We ran r²SCAN with HSE06 band edges on the VSn2/AlN(0001) interface (remark: this method failed its lab check) and found that its Schottky barrier to the conduction band is 0.91 eV and its Schottky barrier to the valence band is 4.70 eV.